First-principles data

[RPBE against the same mixture relaxed again] C14 Ti2Ni3Si, compare: mixture: RPBE formation energy with respect to the mixture of competing phases = 33 meV per atom